According to r²SCAN, TiCoZnAl4 in P4/mmm has a cell volume V of 103.5 Å³ and a number of atoms in the cell of 7.
At the HSE06+D3 level, AlPS4 in I222, #23 shows a unit-cell volume (12 atoms) of 312.7 Å³.